Within r2SCAN, the vacancy-Li pair (v_Si–Liᵢ) in α-quartz silicon dioxide (remark: the host may rearrange around v_Si–Li_i(+1)) is found to have a binding energy of the complex for (v_Si-Liᵢ)⁺ formed from v_Si⁰ + Liᵢ⁺ (energy cost of separating the pair) of 0.12 eV.

Within HSE06, the Sn-Sn pair (Sn_Hf–Sn_Hf) in baddeleyite-type hafnium dioxide (remark: some electrons of Sn_Hf–Sn_Hf(-4) may be the host's own; the host may rearrange around Sn_Hf–Sn_Hf(-4)) is found to have a binding energy of the complex for EF at the CBM (energy cost of separating the pair) of -0.53 eV.